DFT-PBE predicts that NiRh₅ [P6̄m2] has a conventional cell volume of 81.52 Å³ and a number of atoms in the cell of 6.
DFT (LDA) gives FOP [P2₁] a cell volume V of 79.23 Å³ and a number of formula units Z of 2.
DFT (LDA) predicts that NiSn [Pnma] has a volume of the unit cell (8 atoms) of 126.3 Å³.
DFT-r2SCAN gives Pt2ZnAl [P4/mmm] a unit cell volume of 56.90 Å³ and a number of atoms in the cell of 4.
DFT-PBE predicts that InN₄ScY₂ [I4/mmm] has a unit cell volume of 218.0 Å³ and a number of atoms in the cell of 16.
r2SCAN+rVV10 gives Ca₂InLaN [P4/mmm] a unit cell volume of 123.7 Å³ and a number of atoms in the cell of 5.
PET-OMat-S+D3(BJ) (machine-learned potential) gives Al₄As₃Sb [P4̄3m] a cell volume of 194.4 Å³ and a number of formula units Z of 1.
TPSS predicts that vanadium mononitride (VN) [P6₃mc] has a unit-cell volume (4 atoms) of 42.90 Å³.
PET-MAD-S 1.6 (machine-learned potential) gives Cu2ZnGeTe4 [I-42m] a unit cell volume of 436.4 Å³ and a number of atoms in the cell of 16.
r2SCAN+rVV10 gives CrBr3 [R-3] a unit-cell volume (hexagonal axes) of 635.0 Å³ and a number of atoms in the cell of 24.
WC gives PtAg [Pm-3m] a unit cell volume of 31.91 Å³ and a number of atoms in the cell of 2.
DFT-r2SCAN gives GeMn₃ [I4mm] a volume of the unit cell of 110.2 Å³ and a number of atoms in the cell of 8.
DFT-r2SCAN gives La₂NdTe₃ [P6̄2m] a conventional cell volume of 205.0 Å³ and a number of formula units Z of 1.
DFT-PBEsol gives Sn2Ge3Si3 [Cmm2] a unit cell volume of 389.7 Å³ and a number of formula units Z of 2.
DFT-r2SCAN gives CaNiO₃ [P6₃/mmc] a cell volume V of 109.0 Å³ and a number of formula units Z of 2.
r2SCAN+rVV10 gives AgAuTe4 [P2/c] a volume of the unit cell (Z = 2) of 340.3 Å³.